At the the study of adsorption in the RPA (on RPBE's orbitals and structures) level, the (001) surface of Pd2Be in I4/mmm shows a RPA energy of atop CO relative to its most stable non-atop site of -0.04 eV.